NaI₂ [#15] was studied in r²SCAN+rVV10, where its ΔE_hull equals 78 meV/atom, its E_coh equals 2.25 eV per atom, its DOS(E_F) equals 0.16 per eV per atom, its bare linear specific-heat coefficient γ_b equals 1.11 mJ/(mol K²), its D_calc equals 4.17 g/cc and its heat of formation with spin-orbit effects included equals -0.895 eV per atom. Within r²SCAN+rVV10, K₃AgCu₂Br₈ [#164] is found to have a ΔE_hull of 61 meV/atom, an E_coh of 2.89 eV per atom, a DOS(E_F) of 0.35 per eV per atom, a bare linear specific-heat coefficient γ_b of 11.5 mJ/(mol K²) and a D_calc of 3.88 g/cc. Rh₈Zn [#139] was studied in r²SCAN, where its ΔE_hull equals 58 meV/atom, its E_coh equals 5.04 eV per atom, its DOS(E_F) equals 1.25 per eV per atom, its bare linear specific-heat coefficient γ_b equals 26.46 mJ/(mol K²) and its D_calc equals 11.9 g/cc. Within r²SCAN, TlMn₃Se₅ [#12] is found to have a ΔE_hull of 7 meV/atom, an E_coh of 3.44 eV per atom, a DOS(E_F) of 0.40 per eV per atom, a bare linear specific-heat coefficient γ_b of 8.55 mJ/(mol K²), a D_calc of 6.15 g/cc and a heat of formation with spin-orbit effects included of -0.713 eV per atom. Within r²SCAN, Ti₄WAl₃ [#123] is found to have a ΔE_hull of 35 meV/atom, an E_coh of 5.02 eV per atom, a DOS(E_F) of 0.82 per eV per atom, a bare linear specific-heat coefficient γ_b of 15.44 mJ/(mol K²), a D_calc of 5.94 g/cc and a heat of formation with spin-orbit effects included of -0.327 eV per atom. Within r²SCAN, Ba₃ScSn₂O₉ [#164] is found to have a ΔE_hull of 14 meV/atom, an E_coh of 5.49 eV per atom, a DOS(E_F) of 0.41 per eV per atom, a bare linear specific-heat coefficient γ_b of 14.5 mJ/(mol K²), a D_calc of 6.49 g/cc and a heat of formation with spin-orbit effects included of -2.676 eV per atom. Within r²SCAN, Hf₅O₂N₅ [#12] is found to have a ΔE_hull of 60 meV/atom, an E_coh of 7.44 eV per atom, a DOS(E_F) of 0.08 per eV per atom, a bare linear specific-heat coefficient γ_b of 2.2 mJ/(mol K²), a D_calc of 11.86 g/cc and a heat of formation with spin-orbit effects included of -2.315 eV per atom. Within r²SCAN, NiCu₂Zn [#25] is found to have a ΔE_hull of 38 meV/atom, an E_coh of 3.57 eV per atom, a DOS(E_F) of 0.31 per eV per atom, a bare linear specific-heat coefficient γ_b of 2.88 mJ/(mol K²) and a D_calc of 9.03 g/cc. Within r²SCAN+rVV10, PtTeSe₄ [#12] is found to have a ΔE_hull of 70 meV/atom, an E_coh of 3.40 eV per atom, a DOS(E_F) of 0.09 per eV per atom, a bare linear specific-heat coefficient γ_b of 1.32 mJ/(mol K²), a D_calc of 7.14 g/cc and a heat of formation with spin-orbit effects included of -0.149 eV per atom. Within r²SCAN, TiVB2 [Amm2] is found to have a ΔE_hull of 17 meV/atom, an E_coh of 6.33 eV per atom, a DOS(E_F) of 0.47 per eV per atom, a bare linear specific-heat coefficient γ_b of 4.44 mJ/(mol K²) and a D_calc of 5.14 g/cc. Within r²SCAN+U, CuPt₃O₆ [#65] is found to have a ΔE_hull of 0.0 meV/atom, a DOS(E_F) of 0.16 per eV per atom, a bare linear specific-heat coefficient γ_b of 3.8 mJ/(mol K²), a D_calc of 11.06 g/cc and a heat of formation with spin-orbit effects included of -0.754 eV per atom. Within r²SCAN, Sc₈SiSe₄S₃ [#166] is found to have a ΔE_hull of 22 meV/atom, an E_coh of 5.33 eV per atom, a DOS(E_F) of 0.45 per eV per atom, a bare linear specific-heat coefficient γ_b of 17.1 mJ/(mol K²) and a D_calc of 4.28 g/cc.